* BiNa2PRb4 (P-6m2): r2SCAN+rVV10 hull distance 30 meV atom⁻¹, cohesive energy E_c 1.88 eV atom⁻¹, density 3.46 g/cm^3, E_form (SOC) -0.416 eV atom⁻¹
* I2MgN2 (C2/m): r2SCAN+rVV10 hull distance 11 meV atom⁻¹, cohesive energy E_c 3.60 eV atom⁻¹, density 3.40 g/cm^3, E_form (SOC) -0.730 eV atom⁻¹